Calculated properties

cubic LaNi2 (111) deposited on fluorite CaF2 (111) was studied in r2SCAN+rVV10, where its shortest interatomic distance across the interface equals 2.51 Å.

KCdAsCl6 in P312 was studied in r2SCAN+rVV10, where its electron density-of-states effective mass equals 2.4 mₑ, its effective density of states in the conduction band at room temperature equals 9.1e+19 cm^-3, its spacing of the two lowest CBs equals 0.28 eV, its effective hole mass equals 8.8 mₑ, its density of states effective mass of holes equals 11 mₑ and its effective valence band density of states (300 K) equals 9e+20 cm^-3.

The (S_O + C_O) complex in monoclinic Ga2O3 was studied in PBE0 (remark: C_O–S_O(+6) may not be converged; the host may rearrange around C_O–S_O(+6)), where its binding energy Eb (positive means attraction) for C_O^•••• + S_O^•• → (C_O–S_O)^•••••• equals -1.05 eV.

Within HSE06 with spin–orbit coupling, AlIn7As8 in F-43m is found to have an intrinsic thermopower at 600 K with a scattering rate proportional to the density of states of -489 μV/K and an intrinsic thermopower at 900 K with a scattering rate proportional to the density of states of -312 μV/K.